Computed values

With r2SCAN, we obtain for Cu₃ScS₃ (R3̄, no. 148) a minimum Cu–S interatomic distance of 2.29 Å and a minimum Sc–S interatomic distance of 2.61 Å.
Calculations on C₁₄H₁₈Cl₃NO₂S (P2₁, no. 4) with r2SCAN+rVV10 yield a minimum C–H interatomic distance of 1.08 Å, a minimum C–O interatomic distance of 1.22 Å, a minimum C–N interatomic distance of 1.35 Å, a dNN(C–C) of 1.39 Å, a minimum N–S interatomic distance of 1.64 Å and a minimum C–Cl interatomic distance of 1.76 Å.
Calculations on Rb2NiPu3O12 (P-1) with r2SCAN+U yield a minimum Pu–O interatomic distance of 1.84 Å, a minimum Ni–O interatomic distance of 2.00 Å and a minimum Rb–O interatomic distance of 3.19 Å.
With r2SCAN, we obtain for Ti2Pd4Cu3 (C2/m) a dNN(Cu–Cu) of 2.62 Å, a minimum Ti–Pd interatomic distance of 2.62 Å and a minimum Pd–Cu interatomic distance of 2.63 Å.
With r2SCAN+rVV10, we obtain for Cs3RbNp2Te6 (C2/m) a minimum Np–Te interatomic distance of 2.91 Å, a minimum Rb–Te interatomic distance of 3.52 Å and a minimum Cs–Te interatomic distance of 3.64 Å.
With r2SCAN, we obtain for Ir₂ZrGe (Cmcm, no. 63) a minimum Ir–Ge interatomic distance of 2.50 Å and a minimum Zr–Ge interatomic distance of 2.82 Å.
With r2SCAN, we obtain for PaTcO₅ (C2/c, no. 15) a minimum Tc–O interatomic distance of 1.91 Å and a minimum Pa–O interatomic distance of 2.06 Å.
With r2SCAN+rVV10, we obtain for Cs3RbK2I6 (C2/m) a minimum K–I interatomic distance of 3.54 Å, a minimum Rb–I interatomic distance of 3.62 Å and a minimum Cs–I interatomic distance of 3.77 Å.
With r2SCAN, we obtain for sodium niobium oxide (Pna2₁, no. 33) a minimum Nb–O interatomic distance of 1.86 Å and a minimum Na–O interatomic distance of 2.35 Å.
With r2SCAN+rVV10, we obtain for CoCrSe₂ (Pmm2, no. 25) a minimum Co–Se interatomic distance of 2.40 Å and a minimum Cr–Se interatomic distance of 2.41 Å.
With r2SCAN, we obtain for Cu₂Al (Cmcm, no. 63) a dNN(Cu–Cu) of 2.53 Å and a minimum Cu–Al interatomic distance of 2.54 Å.
With r2SCAN, we obtain for SrAg4In6 (P-6m2) a minimum Ag–In interatomic distance of 2.82 Å and a minimum Sr–In interatomic distance of 3.60 Å.
Calculations on Pd₅ZnAl₄ (P4/mmm, no. 123) with r2SCAN yield a minimum Pd–Al interatomic distance of 2.60 Å and a minimum Pd–Zn interatomic distance of 2.66 Å.
Calculations on SmAu2Si2 (I4/mmm) with r2SCAN yield a dNN(Si–Si) of 2.32 Å, a minimum Au–Si interatomic distance of 2.55 Å and a minimum Sm–Si interatomic distance of 3.24 Å.
With r2SCAN+rVV10, we obtain for Sr5GeBi2 (Pnma) a minimum Sr–Ge interatomic distance of 3.10 Å and a minimum Sr–Bi interatomic distance of 3.45 Å.
With r2SCAN, we obtain for CaRu₂GaP (I4mm, no. 107) a minimum Ru–P interatomic distance of 2.30 Å, a minimum Ru–Ga interatomic distance of 2.47 Å and a minimum Ca–Ru interatomic distance of 3.17 Å.
With r2SCAN, we obtain for Sr₃Ag₄Ge₂ (C2/m, no. 12) a minimum Ag–Ge interatomic distance of 2.56 Å and a minimum Sr–Ag interatomic distance of 3.30 Å.
With r2SCAN, we obtain for YTa₂Ga₄ (I4/mmm, no. 139) a dNN(Ga–Ga) of 2.62 Å, a dNN(Ta–Ta) of 2.76 Å and a minimum Y–Ga interatomic distance of 2.90 Å.
With r2SCAN, we obtain for Nb5Cu (Cmmm) a dNN(Nb–Nb) of 2.74 Å and a minimum Nb–Cu interatomic distance of 2.78 Å.
With r2SCAN+U, we obtain for YWO₄ (Cmmm, no. 65) a minimum W–O interatomic distance of 1.89 Å and a minimum Y–O interatomic distance of 2.24 Å.
With r2SCAN+U, we obtain for Ba2NiF6 (P-3m1) a minimum Ni–F interatomic distance of 2.01 Å and a minimum Ba–F interatomic distance of 2.77 Å.
With r2SCAN+rVV10, we obtain for CsInGeCl6 (P312) a minimum In–Cl interatomic distance of 2.53 Å, a minimum Ge–Cl interatomic distance of 2.67 Å and a minimum Cs–Cl interatomic distance of 3.43 Å.
With r2SCAN+rVV10, we obtain for InSnTe3 (P-31m) a dNN(Sn–Sn) of 2.74 Å, a minimum Sn–Te interatomic distance of 2.75 Å and a minimum In–Te interatomic distance of 3.03 Å.
Calculations on AgHgInF6 (P42nm) with r2SCAN yield a minimum In–F interatomic distance of 2.08 Å, a minimum Hg–F interatomic distance of 2.27 Å and a minimum Ag–F interatomic distance of 2.36 Å.